Calculated properties

crystal  system  functional  remark  net spin moment (charge +4) [μB]  net spin moment (charge +3) [μB]  net spin moment (charge +2) [μB]  net spin moment (charge 0) [μB]  net spin moment (charge -4) [μB]
baddeleyite-type HfO2  N in an interstitial position next to Nb replacing Hf (N_i–Nb_Hf)  HSE06  Nb_Hf–N_i can rearrange into a lower defect  0  1  0  0  2